Computed values

At the r²SCAN with HSE06 band edges level, F at the O position in ilmenite-type zinc metatitanate (R-3, No. 148) (remark: further charges may be stable) shows an E(1+/0) - E<sub>VBM</sub> of 3.88 eV and an E<sub>CBM</sub> - E(1+/0) of 0.89 eV.